At the DFT (PBE) level, hexagonal NbNaB4 (P6/mmm, #191) shows a modulus of elasticity in shear of 113 GPa and an elastic modulus of 267 GPa.
According to r2SCAN+rVV10, tetragonal SnBaRb2Po4 (I-42m, #121) has a modulus of elasticity in shear of 5 GPa and an elastic modulus of 14 GPa.
At the DFT (r2SCAN) level, trigonal SnZnYb2LiSb (P3m1, #156) (spin-restricted) shows a modulus of elasticity in shear of 36 GPa and an elastic modulus of 88 GPa.
According to DFT (r2SCAN), hexagonal AuLuSi (P-6m2, #187) has a modulus of elasticity in shear of 45 GPa and an elastic modulus of 116 GPa.
According to DFT (r2SCAN), hexagonal InMgLa (P-62m, #189) has a modulus of elasticity in shear of 34 GPa and an elastic modulus of 84 GPa.
At the DFT (r2SCAN) level, cubic BeCuP (F-43m, #216) shows a modulus of elasticity in shear of 49 GPa and an elastic modulus of 129 GPa.
At the r2SCAN+rVV10 level, rhombohedral Th3N4 (R-3m, #166) shows a modulus of elasticity in shear of 55 GPa and an elastic modulus of 148 GPa.
According to DFT (r2SCAN), rhombohedral Ir3InS6 (R3, #146) has a modulus of elasticity in shear of 69 GPa and an elastic modulus of 178 GPa.
At the DFT (r2SCAN) level, cubic SrI2 (Fm-3m, #225) shows a modulus of elasticity in shear of 8 GPa and an elastic modulus of 20 GPa.
At the r2SCAN+rVV10 level, RbAg5Te3 (P4/mmm) shows a modulus of elasticity in shear of 11 GPa and an elastic modulus of 29 GPa.
According to DFT (PBE), orthorhombic InNi2Y2 (Cmmm, #65) has a modulus of elasticity in shear of 36.7 GPa and an elastic modulus of 95 GPa.
According to DFT (r2SCAN), Sc3ReAu2 (P-3m1) has a modulus of elasticity in shear of 42 GPa and an elastic modulus of 113 GPa.